Q: What does r2SCAN-L give for monoclinic InGa3AlP5 [Cm, #8] (remark: doubtful: it includes the strain energy of another functional's geometry)?
A: The energy of mixing from Ga4AlP5 and In4AlP5 in the Imm2 structure is 11.73 meV/atom.